According to r2SCAN+rVV10, SrZn2Sb2 (C2/m) has a cell volume of 259.8 Å³ and a number of formula units Z of 2.

According to r2SCAN+rVV10, LiAlGeS4 (I-4) has a unit cell volume of 293.7 Å³, a number of atoms in the cell of 14 and a volume per atom of 20.98 Å³.